SbGaTe3 [P21/m] was studied in HSE06+D3(BJ), where its volume of the conventional unit cell equals 302.7 Å³, its number of formula units Z equals 2 and its volume per atom equals 30.27 Å³. Within DFT (r2SCAN), Cd$_{2}$Mg$_{2}$Te$_{3}$S [No. 8] is found to have a conventional cell volume of 504.3 Å³ and a number of formula units Z of 2. Within DFT (PBEsol), ordered In$_{0.5}$Al$_{0.5}$As$_{0.75}$Sb$_{0.25}$ [No. 6] is found to have a unit cell volume (8 atoms) of 214.0 Å³. Within SevenNet-l3i5 (machine-learned potential), TiMo [Pm-3m] is found to have a volume of the conventional unit cell (2 atoms) of 31.73 Å³ and a volume per atom of 15.86 Å³. Pb$_{2}$In$_{4}$Cd$_{2}$Mn [No. 2] was studied in DFT (r2SCAN), where its cell volume V (Z = 2) equals 452.5 Å³. ordered KSnP$_{0.5}$Sb$_{0.5}$ [No. 156] was studied in DFT (r2SCAN), where its cell volume equals 198.9 Å³ and its number of atoms in the cell equals 6. W$_{2}$NbTaSe$_{8}$ [No. 187] was studied in rev-vdW-DF2, where its volume of the conventional unit cell equals 256.3 Å³ and its number of formula units Z equals 1. Within DFT (r2SCAN), BaAs$_{2}$O$_{6}$ [No. 146] is found to have a unit cell volume (hexagonal axes, Z = 9) of 1085 Å³.